{"formula": "Ge8Ni7", "sg": "P2/m", "xc": "r²SCAN", "optical reflectivity R at 450 nm [%]": 47, "optical reflectivity R at 550 nm [%]": 55, "optical reflectivity R at 633 nm [%]": 58, "optical reflectivity R at 650 nm [%]": 58}
{"formula": "WSeTe on PtTeS", "xc": "HSE06 with r2SCAN's spin-orbit shift", "remark": "unreliable, as it has next to no gap", "computed energy gap of PtTeS [eV]": 1.23, "computed energy gap of WSeTe [eV]": 1.49}
{"formula": "BrF2Na", "sg": "P6_3/mmc", "case": "under 8 GPa", "xc": "PBEsol", "softest optical mode frequency at q = 0 (negative if unstable) [cm⁻¹]": -76.06}
{"formula": "AlBa2Ge3", "sg": "Pmm2", "xc": "r²SCAN", "atomic volume [Å3/atom]": 28.1}